Computed values

formula & symmetry & method & result \\
\hline
Hg₂Ga & P-62m & DFT-PBEsol & conventional cell volume 197.5 Å³; number of formula units Z 3 \\
Au₂Ag₃In₃ & Pmm2 & MACE-MPA-0 (machine-learned potential) & unit-cell volume 160.8 Å³; number of formula units Z 1 \\
RbAg₃Te₂ & C2/m & PET-OMat-S (machine-learned potential) & conventional cell volume 713.9 Å³; number of atoms in the cell 24; volume per atom 29.75 Å³ \\
TiNbV₄ & F-43m & DFT-HSE06 & volume of the conventional unit cell 350.6 Å³; number of atoms in the cell 24; volume per atom 14.61 Å³ \\
CdZnSi2O6 & R3 & SevenNet-l3i5 (machine-learned potential) & cell volume (hexagonal axes) 318.0 Å³; number of formula units Z 3; volume per atom 10.60 Å³ \\
skutterudite CoAs3 & Im-3 & DFT-r2SCAN & unit-cell volume 551.4 Å³; number of formula units Z 8 \\
AgNiBr₃ & R-3 & r2SCAN+rVV10 & volume of the unit cell (hexagonal axes, Z = 6) 710.4 Å³ \\
ScV₂B₆ & P6/mmm & HSE12 & cell volume 148.1 Å³; number of atoms in the cell 18 \\
Cd(SCN)₂ & C2/m & DFT-r2SCAN & conventional cell volume (14 atoms) 259.0 Å³ \\
YSc₂Al₂N₅ & Immm & DFT-PBEsol & cell volume V 218.1 Å³; number of formula units Z 2 \\
zinc-blende InP & - & PBE+D3(BJ) & conventional cell volume 206.3 Å³; number of formula units Z 4 \\
Ga₂AsP & P2₁/m & PET-MAD-S 1.6 (machine-learned potential) & conventional cell volume 345.3 Å³; number of formula units Z 4; volume per atom 21.58 Å³ \\
Pb3S2Te & Immm & r2SCAN-L & cell volume V 354.8 Å³; number of formula units Z 2 \\
HfCoAl₂ & Cmcm & DFT-r2SCAN & unit cell volume (Z = 4) 244.0 Å³ \\
TiSiO₄ & Cmmm & rigid-ion Morse (force field) & unit cell volume (Z = 2) 112.4 Å³ \\
TiPtAu & P4/nmm & AM05 & volume of the unit cell 94.54 Å³; number of formula units Z 2 \\